Computed values

We ran r2SCAN on triclinic Na6(AsF6)F6 in No. 2 and found that its electron effective mass for density of states calculations is 20 m_0, its effective DOS N_c (T = 300 K) is 2.3e+21 per cm³, its separation between the lowest conduction band and the next one of the same spin is 3.51 eV, its absolute energy difference between the majority- and minority-spin conduction band edges is 3.53 eV, its m_h* (DOS) is 22 m_0 and its effective valence band density of states (300 K) is 2.5e+21 per cm³. When tetragonal Mg2ZrZn3 in No. 123 is calculated with r2SCAN, the magnitude of the Zr quadrupole coupling constant is 15.4 MHz and the highest ν_NQR(Zr) is 4.63 MHz. When triclinic CaGe2O5 is calculated with r2SCAN, the mass per unit volume is 4.94 g/cm³, the formation energy with respect to competing phases is 67 meV/atom and the atomization energy per atom is 5.22 eV atom⁻¹. When CaGe2O5 (phase not stated) is measured, the density is 4.86 g/cm³. When the (10-11) surface of Ca2Cu3Zn14 in R-3m is calculated with r2SCAN, the WF is 3.80 eV.